When a selenium-on-bismuth substitution in CsNaTlBi (space group R3m, #160) (sublattice concentration 1/8) is calculated with DFT (r2SCAN), the mean distance from the doped site to its 6 nearest neighbours is 3.220 Å and the change in volume per atom is -1.550 %.

We ran r²SCAN+D3(BJ) on a boron-on-tin substitution in 2H-stannic sulfide (space group P$\bar{3}$m1, #164) (sublattice concentration 1/9) and found that its mean distance from the doped site to its 6 nearest neighbours is 2.359 Å and its change in volume per atom is -1.431 %.